Computed values

Compound & Symmetry & System & Functional & Result & lab value \\
\hline
AlCu$_5$Zr$_2$ & Pbam, no. 55 & - & r²SCAN & C$_{abs}$/V of a small sphere in water (400–700 nm) 16 μm²/μm³; C$_{abs}$/V of a small sphere in water (700–1350 nm) 5.1 μm²/μm³ & - \\
TiZrSi$_4$ & Amm2, no. 38 & - & r²SCAN & C$_{abs}$/V of a small sphere in water (400–700 nm) 9.4 μm²/μm³; C$_{abs}$/V of a small sphere in water (700–1350 nm) 4.2 μm²/μm³ & - \\
SnY$_2$CaC & P4/mmm, no. 123 & - & r²SCAN & Bader partial charge averaged over Ca sites 1.33 e; Bader partial charge averaged over Y sites 1.65 e; Bader partial charge averaged over Sn sites -2.30 e; Bader partial charge averaged over C sites -2.34 e & - \\
KTlIn2I8 & I-4m2 & - & r²SCAN+rVV10 & Bader partial charge averaged over K sites 0.85 e; Bader partial charge averaged over Tl sites 0.65 e; Bader partial charge averaged over In sites 1.17 e; Bader partial charge averaged over I sites -0.48 e & - \\
hexagonal Bi$_2$Ge$_2$Te$_5$ & P$\bar{3}$m1, no. 164 & - & rev-vdW-DF2 & calculated lowest direct bandgap 0.53 eV & - \\
Mg$_5$CaSr$_4$ & P4/mmm, no. 123 & - & r²SCAN & elastic constant C$_{11}$ 29.4 GPa; elastic constant C$_{12}$ 17.4 GPa; elastic constant C$_{13}$ 17.5 GPa; elastic constant C$_{33}$ 30.1 GPa; elastic constant C$_{44}$ 21.7 GPa; elastic constant C$_{66}$ 21.9 GPa & - \\
Ag$_8$Ge & I4/mmm, no. 139 & - & r²SCAN & ⟨ε$_2$^inter⟩ (800–2500 nm) 60 & - \\
Ga$_5$Ru$_6$Mg & Immm, no. 71 & - & r²SCAN & saturation magnetization 0.17 T; spin polarisation P(E$_F$) -35 % & - \\
Al$_2$Ga$_2$InSb$_5$ & I$\bar{4}$m2, no. 119 & - & LDA+SOC & calculated electronic band gap 0.00 eV & - \\
NaNp2F7 & C2/m & - & r²SCAN & E_above_hull 97 meV per atom; cohesive energy 5.46 eV atom⁻¹; calculated density 6.56 g/cm^3; formation energy E$_f$ calculated with spin–orbit coupling (SOC) -3.814 eV atom⁻¹ & - \\
AlCo$_6$Ge & P4/mmm, no. 123 & - & r²SCAN & closest Co–Al contact distance 2.53 Å; shortest Co–Co bond length 2.53 Å; closest Co–Ge contact distance 2.53 Å & - \\
OsLaGe$_3$ & I4mm, no. 107 & - & r²SCAN & C$_{abs}$/V of a small sphere in water (400–700 nm) 12 μm²/μm³; C$_{abs}$/V of a small sphere in water (700–1350 nm) 4.2 μm²/μm³ & - \\
PaAg$_5$S$_5$ & C2/m, no. 12 & - & r²SCAN & V/N 20.5 Å^3/atom & - \\
CuPt & Pm$\bar{3}$m, no. 221 & - & r²SCAN & calculated density 16.01 g/cm^3; mean nearest-neighbour distance 2.592 Å; lattice parameter a 2.994 Å; smallest separation between any platinum atom and another atom 2.592 Å & CuPt (rhombohedral mineral, R-3m): density 15.63 g/cm³ (calculated from X-ray cell) \\
Ca3SiN3F & C2/c & electrons & HSE06+SOC & maximum power factor divided by relaxation time at 300 K 2.8 ×10¹⁰ W/(m K² s); maximum power factor divided by relaxation time at 600 K 7.1 ×10¹⁰ W/(m K² s); maximum power factor divided by relaxation time at 900 K 13 ×10¹⁰ W/(m K² s) & - \\
LaB3O6 & P21/c & - & r²SCAN & electron density-of-states effective mass 29 m_e; N$_c$ at 300 K 3.9e+21 per cm³; energy distance from the lowest conduction band to the next 0.00 eV; effective hole mass 4.2 m_e; hole density-of-states effective mass 4.9 m_e; effective valence band density of states (300 K) 2.7e+20 per cm³ & - \\